| crystal | symmetry | system | functional | lowest zone-centre optic mode frequency (negative when imaginary) [cm⁻¹] |
|---|---|---|---|---|
| GeS2 | No. 122 | uniaxially strained by +1.2% along [110] | r²SCAN | 99.67 |
| L12 Pt3Ag | Pm-3m | +2% uniaxial strain along [110] | EAM (force field) | 94.74 |
| Al5N3As2 | No. 8 | - | r²SCAN | 87.31 |
| Sc2Se | No. 186 | - | MACE-MPA-0 (machine-learned potential) | 59.27 |